DFT results

PET-OMAD-S (machine-learned potential) run on C₃HfTi₂ (space group I4/mmm, No. 139) finished: lowest zone-centre optic mode frequency (negative when imaginary) = 166.1 1/cm, coefficient of linear expansion at 300 K averaged over the three principal axes = 5.641 10⁻⁶/K, mode-averaged Grüneisen parameter at T = 300 K = 1.466, heat capacity at 300 K under constant pressure = 109.98 J/(mol K), S(298.15 K) = 97.44 J/(mol K)
PET-OMAD-S (machine-learned potential) run on ordered Sc₀.₇₅Ga₀.₂₅N (space group I4/mmm, No. 139) finished: lowest zone-centre optic mode frequency (negative when imaginary) = 110.1 1/cm, coefficient of linear expansion at 300 K averaged over the three principal axes = 13.54 10⁻⁶/K, linear thermal expansion coefficient perpendicular to the c axis at 300 K = 14.69 10⁻⁶/K, c-axis coefficient of thermal expansion (CTE) at 300 K = 11.24 10⁻⁶/K, mode-averaged Grüneisen parameter at T = 300 K = 2.747, heat capacity at 300 K under constant pressure = 39.78 J/(mol K)
DFT-PBEsol run on ordered Cd₀.₂₅Zn₀.₇₅O (space group Cm, No. 8) finished: lowest zone-centre optic mode frequency (negative when imaginary) = 61.13 1/cm, coefficient of linear expansion at 300 K averaged over the three principal axes = 2.733 10⁻⁶/K, mode-averaged Grüneisen parameter at T = 300 K = 0.402, heat capacity at 300 K under constant pressure = 41.06 J/(mol K), S(298.15 K) = 49.42 J/(mol K)
DFT-PBEsol run on fluorite-type H₂Sc finished: lowest zone-centre optic mode frequency (negative when imaginary) = 1024 1/cm, coefficient of linear expansion at 300 K averaged over the three principal axes = 6.086 10⁻⁶/K, mode-averaged Grüneisen parameter at T = 300 K = 0.991, heat capacity at 300 K under constant pressure = 30.39 J/(mol K), S(298.15 K) = 28.083 J/(mol K)
DFT-PBEsol run on S₄TaY (space group P2/c, No. 13) finished: lowest zone-centre optic mode frequency (negative when imaginary) = 75.59 1/cm, coefficient of linear expansion at 300 K averaged over the three principal axes = 7.767 10⁻⁶/K, mode-averaged Grüneisen parameter at T = 300 K = 1.050, heat capacity at 300 K under constant pressure = 136.56 J/(mol K), S(298.15 K) = 179.94 J/(mol K)
DFT-PBEsol run on half-Heusler MgNiSb finished: lowest zone-centre optic mode frequency (negative when imaginary) = 179.9 1/cm, coefficient of linear expansion at 300 K averaged over the three principal axes = 13.07 10⁻⁶/K, mode-averaged Grüneisen parameter at T = 300 K = 1.689, heat capacity at 300 K under constant pressure = 72.27 J/(mol K), S(298.15 K) = 94.92 J/(mol K)
PET-OMAD-S (machine-learned potential) run on NaInO2 (space group R-3m) finished: lowest zone-centre optic mode frequency (negative when imaginary) = 143.0 1/cm, coefficient of linear expansion at 300 K averaged over the three principal axes = 14.13 10⁻⁶/K, linear thermal expansion coefficient perpendicular to the c axis at 300 K = 14.66 10⁻⁶/K, c-axis coefficient of thermal expansion (CTE) at 300 K = 13.07 10⁻⁶/K, mode-averaged Grüneisen parameter at T = 300 K = 1.352, heat capacity at 300 K under constant pressure = 85.72 J/(mol K)
PET-OMAD-S (machine-learned potential) run on GaB2P3 (space group P3m1) finished: lowest zone-centre optic mode frequency (negative when imaginary) = 102.9 1/cm, coefficient of linear expansion at 300 K averaged over the three principal axes = 3.442 10⁻⁶/K, linear thermal expansion coefficient perpendicular to the c axis at 300 K = 4.572 10⁻⁶/K, c-axis coefficient of thermal expansion (CTE) at 300 K = 1.184 10⁻⁶/K, mode-averaged Grüneisen parameter at T = 300 K = 0.598, heat capacity at 300 K under constant pressure = 107.82 J/(mol K)